DFT results

orthorhombic MnPu2N3 [Immm]; PBEsol, harmonic; vibrational entropy at 298 K (PBEsol): 143.4 J/(mol K); lowest cell-doubling zone-boundary phonon frequency from PBEsol (imaginary frequencies given as negative): 58 cm-1; GGA-PBEsol frequency of the top Gamma-point phonon excluding the LO shift: 804 cm-1; mean vibrational frequency calculated with the PBEsol functional: 298 cm-1; PBEsol zero-point energy: 55.4 meV atom⁻¹; ratio of upper to lower edge frequency of the lowest phonon band gap (PBEsol, 1 if no gap): 1.52